| formula | symmetry | system | theory | remark | result |
|---|---|---|---|---|---|
| monoclinic SrLa3Cu4O10 | Pm | - | r2SCAN | - | average Sr Bader charge 1.61 e; average La Bader charge 2.14 e; average Cu Bader charge 1.11 e; average O Bader charge -1.25 e |
| rhombohedral BaNb2V2O11 | R-3m | - | GW (G0W0@r²SCAN) | - | calculated Eg 3.91 eV |
| orthorhombic Fe2Co3Al | Cmmm | - | r2SCAN | - | normalized volume derivative of the magnetic moment, (V/M)(dM/dV) 0.30; bulk modulus −V(∂P/∂V) 204 GPa |
| CaZnSi2O6 clinopyroxene | - | Al_Zn defect | r²SCAN with HSE06 band edges | - | (+/-) charge transition level above the VBM 5.57 eV; (+/-) charge transition level below the CBM 0.61 eV |
| orthorhombic CuAg4 | Immm | - | r²SCAN+rVV10 | - | DOS near EF (about ±0.4 eV) 0.262 states/eV per atom |
| hexagonal SrAs(10-10) deposited on tetragonal LaCuOS(001) | - | - | r²SCAN+rVV10 | - | work of separation W_sep 1.85 J/m2; shortest interatomic distance across the interface 2.33 Å; interfacial dipole -1.78 eV |
| a-SiLaMgKOx (Si:La:Mg:K = 64:22:8:6) | - | - | r2SCAN | a learned potential made the glass | low-frequency dielectric constant 8.70 |
| zinc blende GaSb | F-43m | absolute temperature 300 K | r²SCAN+rVV10 | - | median free path of the heat carriers 480 nm; median phonon group velocity (heat-carrying modes) 2.3 km s⁻¹; median τph (heat carriers) 250 ps |
| rhombohedral Li4TaNb3O12 | R3 | absolute temperature 600 K | r2SCAN | - | phonon thermal conductivity along the a axis 2.2 W/(m·K); κL along b 2.2 W/(m·K); lattice thermal conductivity along the c axis 2.3 W/(m·K) |
| tetragonal Ag3Au4 | I4/mmm | - | r2SCAN | - | imaginary part of the interband dielectric function at 3 eV 6.0; imaginary part of the interband dielectric function at 5 eV 4.1 |
| orthorhombic Ba2MnTe3 | Pnma | - | r2SCAN | - | E_form -1.62 eV atom⁻¹ |
| trigonal ZrTaBSn | P3m1 | - | PBEsol | - | E_form -0.56 eV atom⁻¹ |
| monoclinic Pb2MgBr6 | C2/m | - | HSE06 | - | calculated min. direct gap 3.95 eV; calculated SOC-corrected band gap 3.28 eV; calculated spin-orbit-corrected direct band-gap energy 3.38 eV |
| monoclinic Tl2OsI2Br4 | C2/m | - | r²SCAN+rVV10 | - | splitting between the top valence band and the next same-spin band 0.34 eV |
| orthorhombic TiTa2V2B6 | Cmmm | - | r2SCAN | - | average Ti Bader charge 1.54 e; average Ta Bader charge 1.16 e; average V Bader charge 1.05 e; average B Bader charge -0.99 e |
| MgScTi | I4mm | - | r2SCAN | - | DOS near EF (about ±0.2 eV) 0.651 states/eV per atom; average electron speed at the Fermi level 2.925 10⁵ m/s; direction-averaged ωp 2.916 eV; ab-plane unscreened plasma frequency 3.335 eV; ħω_p,c 1.806 eV; mean ρ0 × λ over crystal directions 22.16 10⁻¹⁶ Ω m² |